r2SCAN gives shandite-type Pb2Pd3S2 an elastic constant C11 of 85.0 GPa, an elastic constant C12 of 48.8 GPa, an elastic constant C13 of 55.5 GPa, an elastic constant C33 of 126 GPa, an elastic constant C44 of 28.1 GPa and an elastic constant C14 of -3.6 GPa.

r2SCAN predicts that Sr3Ga2S6 in C2/c has an elastic constant C11 of 93.2 GPa, an elastic constant C12 of 15.2 GPa, an elastic constant C13 of 25.3 GPa, an elastic constant C22 of 70.0 GPa, an elastic constant C23 of 27.9 GPa and an elastic constant C33 of 59.5 GPa.

r2SCAN gives Cs3(NH3)4F3 in I-43d an elastic constant C11 of 35.7 GPa, an elastic constant C12 of 18.1 GPa and an elastic constant C44 of 9.2 GPa.

r2SCAN predicts that BaSi4O9 in P321 has an elastic constant C11 of 218 GPa, an elastic constant C12 of 71.7 GPa, an elastic constant C13 of 71.5 GPa, an elastic constant C33 of 228 GPa, an elastic constant C44 of 75.4 GPa and an elastic constant C14 of -4.9 GPa.

r2SCAN gives zirconia (ZrO2) in Pnma an elastic constant C11 of 315 GPa, an elastic constant C12 of 55.0 GPa, an elastic constant C13 of 101 GPa, an elastic constant C22 of 293 GPa, an elastic constant C23 of 135 GPa and an elastic constant C33 of 245 GPa.

r2SCAN+rVV10 gives CH6MnN10 in P2_1/c an elastic constant C11 of 26.2 GPa, an elastic constant C12 of 15.6 GPa, an elastic constant C13 of 19.8 GPa, an elastic constant C22 of 22.7 GPa, an elastic constant C23 of 15.2 GPa and an elastic constant C33 of 33.7 GPa.

r2SCAN gives Al4PdGe in I4_1/amd an elastic constant C11 of 123 GPa, an elastic constant C12 of 80.1 GPa, an elastic constant C13 of 78.3 GPa, an elastic constant C33 of 144 GPa, an elastic constant C44 of 61.3 GPa and an elastic constant C66 of 56.4 GPa.

r2SCAN+U gives MgFe2SbO6 in P1 an elastic constant C24 of -10.2 GPa, an elastic constant C25 of -1.4 GPa, an elastic constant C26 of -3.8 GPa, an elastic constant C34 of -3.5 GPa, an elastic constant C35 of 0.9 GPa and an elastic constant C36 of -0.9 GPa.

r2SCAN gives Ag3SeF2 in Immm an elastic constant C11 of 84.9 GPa, an elastic constant C12 of 50.6 GPa, an elastic constant C13 of 70.7 GPa, an elastic constant C22 of 117 GPa, an elastic constant C23 of 53.7 GPa and an elastic constant C33 of 84.8 GPa.

r2SCAN gives CdK2P2O7 in C2/c an elastic constant C46 of -0.6 GPa.

r2SCAN+U gives Mo2TbNa3O6 in C2/m an elastic constant C11 of 210 GPa, an elastic constant C12 of 67.0 GPa, an elastic constant C13 of 56.2 GPa, an elastic constant C22 of 204 GPa, an elastic constant C23 of 54.7 GPa and an elastic constant C33 of 155 GPa.

r2SCAN gives ZnCu2Ca2 in C2/c an elastic constant C11 of 78.2 GPa, an elastic constant C12 of 30.0 GPa, an elastic constant C13 of 48.1 GPa, an elastic constant C22 of 80.6 GPa, an elastic constant C23 of 36.3 GPa and an elastic constant C33 of 78.8 GPa.